at 0 K, r2SCAN gives RbCsCl$_{2}$F$_{2}$ (I4mm) a max. clamped EO coefficient r$_{ij}$ of 11.84 pm/V, a maximum clamped electro-optic figure of merit n³r of 75.2 pm/V and a best-direction ratio of clamped n³r to the dielectric constant along the field of 5.60 pm/V.
at 0 K, r2SCAN predicts that NbScCa$_{2}$O$_{6}$ (R3) has a max. clamped EO coefficient r$_{ij}$ of 11.96 pm/V, a maximum clamped electro-optic figure of merit n³r of 106.3 pm/V and a largest clamped electro-optic figure of merit n³r/ε with ε along the field of 3.69 pm/V.